Computed values

| Crystal | System | Method | Binding energy of the complex ((F_{O}-H_{i}) (q = +2) from F_{O} (q = +1) + H_{i} (q = +1), energy released on pairing) [eV] | Binding energy of the complex ((F_{O}-H_{i}) (q = 0) from F_{O} (q = +1) + H_{i} (q = -1), energy released on pairing) [eV] |
|---|---|---|---|---|
| hafnon (hafnium(IV) silicate) | H_{i}–F_{O} center | r²SCAN | -0.26 | 1.35 |